With SevenNet-l3i5 (machine-learned potential), we obtain for cubic CuIn<sub>2</sub> intermetallic [Fm-3m] a volume of the conventional unit cell of 262.8 Å³, a number of formula units Z of 4 and a volume per atom of 21.90 Å³.

Calculations on Hf3Se [I-4] with DFT (r2SCAN) yield a volume of the conventional unit cell (32 atoms) of 638.7 Å³.

With SCAN, we obtain for B2 MgAu [Pm-3m] a conventional cell volume (Z = 1) of 34.13 Å³ and a volume per atom of 17.07 Å³.

With OFR2, we obtain for tetragonal C5 Si2 Sn1 [I-4] a unit cell volume (Z = 2) of 165.2 Å³.